compound & space group & method & result \\
\hline
AlGa5P3N3 & P3m1, No. 156 & DFT-r2SCAN & cell volume 187.3 Å³; number of atoms in the cell 12 \\
SrCl2 & Pnnm, No. 58 & DFT-PBEsol & cell volume (6 atoms) 195.0 Å³; volume per atom 32.50 Å³ \\